Simulation summary

We ran r²SCAN+D3(BJ)-ATM on NaBiSn2O6 in Imm2 and found that its lowest q = 0 optical phonon frequency ν_opt (minus sign if imaginary) is 14.16 cm^-1, its ε_∞ (isotropic average) is 4.690 and its long-wavelength index of refraction (isotropic average) is 2.166.
When ScPt2Sn in Cmcm, No. 63 is calculated with DFT (PBEsol), the lowest q = 0 optical phonon frequency ν_opt (minus sign if imaginary) is 64.07 cm^-1.
When TaCu2In in Fm-3m, No. 225 is calculated with PET-OMat-S (machine-learned potential), the lowest q = 0 optical phonon frequency ν_opt (minus sign if imaginary) is 133.2 cm^-1.
When Ta3VRh4 in I4/mmm, No. 139 is calculated with DFT (PBEsol), the lowest q = 0 optical phonon frequency ν_opt (minus sign if imaginary) is 77.13 cm^-1.